According to r2SCAN+rVV10, Ag2PtBr4 (silver platinum bromide) [Cmce] has a dNN(Pt–Br) of 2.44 Å and a dNN(Ag–Br) of 2.72 Å.